Simulation summary

A neutral P vacancy (site 1 of 7) in Ta2Nb6AsP7 (space group Pm) (32-atom cell, from the pure elements) was studied in OFR2 (remark: doubtful: it includes the strain energy of another functional's geometry), where its ΔEf equals 4.4 eV.